Calculated properties

Task: estimate the r2SCAN meta-GGA result for BaAg2Ga (space group R-3m).
Answer: energy above the convex hull 67 meV per atom, cohesive energy (E_coh) 2.92 eV/atom, N(EF) 0.51 per eV per atom, bare electronic specific heat coefficient γ 4.80 mJ/(mol K²) and density 6.61 g/cm³

Task: estimate the r2SCAN meta-GGA result for intermetallic HfTi2Al (space group No. 63).
Answer: energy above the convex hull 14 meV per atom, cohesive energy (E_coh) 5.10 eV/atom, N(EF) 0.36 per eV per atom, bare electronic specific heat coefficient γ 3.36 mJ/(mol K²), density 6.99 g/cm³ and ΔEf with SOC -0.272 eV/atom

Task: estimate the r2SCAN meta-GGA result for intermetallic Yb3Zn11 (space group No. 71).
Answer: energy above the convex hull 0.0 meV per atom, cohesive energy (E_coh) 1.92 eV/atom, N(EF) 0.56 per eV per atom, bare electronic specific heat coefficient γ 18.3 mJ/(mol K²), density 8.42 g/cm³ and ΔEf with SOC -0.336 eV/atom

Task: estimate the r2SCAN meta-GGA result for intermetallic Ca2La2Pt3 (space group No. 166).
Answer: energy above the convex hull 85 meV per atom, cohesive energy (E_coh) 5.15 eV/atom, N(EF) 0.71 per eV per atom, bare electronic specific heat coefficient γ 11.62 mJ/(mol K²), density 8.66 g/cm³ and ΔEf with SOC -0.955 eV/atom

Task: estimate the r2SCAN meta-GGA result for Ti2CrPd (space group P4/mmm).
Answer: energy above the convex hull 31 meV per atom, cohesive energy (E_coh) 4.55 eV/atom, N(EF) 0.63 per eV per atom, bare electronic specific heat coefficient γ 5.92 mJ/(mol K²) and density 7.18 g/cm³

Task: estimate the r2SCAN meta-GGA result for MgTi2MnRh2Al2 (space group P-4m2).
Answer: energy above the convex hull 54 meV per atom, cohesive energy (E_coh) 4.67 eV/atom, N(EF) 0.26 per eV per atom, bare electronic specific heat coefficient γ 4.96 mJ/(mol K²) and density 6.10 g/cm³

Task: estimate the r2SCAN meta-GGA result for intermetallic EuAg5 (space group No. 191).
Answer: energy above the convex hull 0.0 meV per atom, cohesive energy (E_coh) 2.92 eV/atom, N(EF) 0.48 per eV per atom, bare electronic specific heat coefficient γ 6.78 mJ/(mol K²) and density 9.02 g/cm³

Task: estimate the r2SCAN meta-GGA result for intermetallic Hf4Pd2In5 (space group No. 10).
Answer: energy above the convex hull 38 meV per atom, cohesive energy (E_coh) 4.56 eV/atom, N(EF) 0.50 per eV per atom, bare electronic specific heat coefficient γ 12.9 mJ/(mol K²), density 10.86 g/cm³ and ΔEf with SOC -0.415 eV/atom